r2SCAN meta-GGA predicts that CuMoC₂O₄NH₅ (P1̄, No. 2) has a field gradient Vzz (N) of -5.65 ×10²¹ V/m², a field gradient's asymmetry (N) of 0.38, a quadrupole coupling size (N) of 2.79 MHz, a highest NQR line (N) of 2.36 MHz, a field gradient Vzz (Cu) of -13.3 ×10²¹ V/m² and a field gradient's asymmetry (Cu) of 0.27. r2SCAN meta-GGA predicts that Li3SrVN3 (R-3) has a quadrupole coupling size (Sr) of 39.7 MHz, a highest NQR line (Sr) of 6.61 MHz, a field gradient Vzz (V) of 9.13 ×10²¹ V/m², a field gradient's asymmetry (V) of 0.00, a quadrupole coupling size (V) of 11.5 MHz and a highest NQR line (V) of 2.46 MHz.